DFT results

Crystal	Space group	Theory	Cell volume (Z = 2) [Å³]
YbNi2Si2 (ytterbium nickel silicide)	I4/mmm	r2SCAN	146.6